{"compound": "Bi2MgK4", "space_group": "R-3m", "method": "HSE06 with spin-orbit coupling", "calculated energy gap [eV]": 0.34}
{"compound": "C8H12N2S2Zn2", "space_group": "Cmc2_1", "method": "hybrid DFT (HSE06)", "calculated energy gap [eV]": 4.30}